Simulation summary

| Crystal | Symmetry | Theory | Result |
|---|---|---|---|
| Rb2Au2Cl5 | P-1 | rev-vdW-DF2 | conventional cell volume 303.9 Å³; number of atoms in the cell 9 |
| Cs₂AgScI₆ | Fm3̄m | r2SCAN+rVV10 | conventional cell volume 1613 Å³; number of formula units Z 4 |
| LiMg23MnMo7N32 | Cm | r2SCANh | conventional cell volume 1612 Å³; number of atoms in the cell 128 |
| SrAl₃Si | I4mm | r2SCAN meta-GGA | conventional cell volume 211.7 Å³; number of atoms in the cell 10 |
| Cs2NaFeCl6 double perovskite | Fm-3m | DFT (PBEsol) | conventional cell volume (40 atoms) 1080 Å³ |
| KRhSe₂ | R3m | r2SCAN+D3(BJ) | conventional cell volume (hexagonal axes, Z = 3) 270.3 Å³ |
| La₂YIn₃Te₆ | C2/m | PET-OMat-S (machine-learned potential) | conventional cell volume 877.6 Å³; number of formula units Z 2 |
| Bi3TaO7 | P-1 | r2SCAN meta-GGA | conventional cell volume 328.7 Å³; number of formula units Z 2; volume per atom 14.94 Å³ |